With r2SCAN+rVV10, we obtain for Ra2NiSb2 [C2/m, #12] an absorption of a small sphere in water (400 to 700 nm) of 18 μm²/μm³ and an absorption of a small sphere in water (700 to 1350 nm) of 5.8 μm²/μm³.
Calculations on ordered Mg0.5Zn0.5MoAs2 [P-3m1, #164] with MACE-MPA-0 (machine-learned potential) (remark: doubtful: it relaxed to a cell whose proportions differ from the given one's by over 8%) yield a lowest optical phonon at the zone centre (negative if imaginary) of 46.33 cm⁻¹.
Calculations on Pt5Ga [Cmmm, #65] with DFT (r2SCAN) yield a shear modulus of 64.2 GPa, a Young's modulus of 177 GPa, a Poisson ratio of 0.38, a density of 19.2 g/cm³, a hydrostatic bulk modulus of 250 GPa and a universal anisotropy index of 0.41.
Calculations on Li2Ti5Se8 [Cm, #8] with DFT (r2SCAN) yield a density of 5.04 g/cm³, an energy above competing phases of 48 meV/atom, a cohesive energy of 4.47 eV/atom and a states at Fermi level of 0.22 per eV per atom.
With hybrid DFT (HSE06), we obtain for CrPdFe2Ni2 [Imm2, #44] (remark: not the ground state) a volume of 13 Å³/atom.
Calculations on Ba3EuTa2O9 [P-3m1] with DFT (r2SCAN) yield a volume of 15 Å³/atom.
With DFT (PBEsol), we obtain for Mg6Pd2Zn [P-3m1, #164] a density of states within about 0.2 eV of the Fermi level of 0.274 states/eV per atom, a shear modulus (Hill average) of 27.79 GPa, a Young's modulus (Hill average) of 72.94 GPa, an elastic constant C11 of 123.9 GPa, an elastic constant C12 of 52.23 GPa and an elastic constant C13 of 26.61 GPa.
Calculations on Nb2VIn [P4/mmm, #123] with DFT (r2SCAN) yield an absorption of a small sphere in water (400 to 700 nm) of 9.6 μm²/μm³ and an absorption of a small sphere in water (700 to 1350 nm) of 3.5 μm²/μm³.
Calculations on Ta3In2S6 [R32, #155] with sX-LDA yield a computed band gap of 0.0 eV.
With vdW-DF, we obtain for PtRhAl2 [I-4m2, #119] (keeping the PtNiAl2 lattice) a density of states within about 0.2 eV of the Fermi level of 0.441 states/eV per atom and a mean Fermi velocity of 5.779 10⁵ m/s.
With r2SCAN+SOC, we obtain for electron carriers in Ba4AsPO [Cmcm, #63] (remark: The undoped crystal's own electrons and holes change the coefficient by 10 μV/K or more up to 10¹⁸ per cm³ at 900 K, and the second set's often at heavier doping and lower temperature too. Those values hang on the gap, and on giving electrons and holes the same relaxation time. r2SCAN usually makes a gap too narrow. HSE06 gives these bands a gap of 1.19 eV) a highest power factor over relaxation time (300 K) of 2.6 ×10¹⁰ W/(m K² s), a highest power factor over relaxation time (600 K) of 6.8 ×10¹⁰ W/(m K² s) and a highest power factor over relaxation time (900 K) of 14 ×10¹⁰ W/(m K² s).
With DFT (r2SCAN), we obtain for ZnWN2 [P6_3/mmc, #194] (evaluated at temperature T = 600 K) a cubic forces at classical thermal displacements percent of harmonic of 16, a four phonon percent of heat carrying phonons scattering of 31 and a tunnelling percent of conductivity of 4.